Computed values

Within r²SCAN+rVV10, bilayer IrBr3 (remark: this method failed a lab check: normal stiffness) is found to have a normal stiffness of 48.0 GPa/nm.

bilayer TaRuSe4 was studied in r²SCAN+rVV10, where its normal stiffness equals 58.5 GPa/nm, its shear stiffness equals 20.6 GPa/nm and its gap between the layers' outermost nuclei equals 2.651 Å.

Within r²SCAN+rVV10, Nb2GeTe4 (2L) is found to have a normal stiffness of 49.1 GPa/nm, a shear stiffness of 14.9 GPa/nm and a gap between the layers' outermost nuclei of 3.41 Å.

Within r²SCAN+rVV10, NiSe2 (2L) is found to have a normal stiffness of 113.3 GPa/nm, a shear stiffness of 26.9 GPa/nm and a gap between the layers' outermost nuclei of 2.550 Å.

Within r²SCAN+rVV10, SnS2 (2L) is found to have a normal stiffness of 44.3 GPa/nm, a shear stiffness of 15.6 GPa/nm and a gap between the layers' outermost nuclei of 3.05 Å.